Computed values

Compound, Space group, Functional, Result
cubic antiperovskite Sr3GeO, -, r2SCAN0, cell volume V (5 atoms) 127.6 Å³
MnP-type IrSi, Pnma, r2SCANh, volume of the unit cell 111.8 Å³; number of formula units Z 4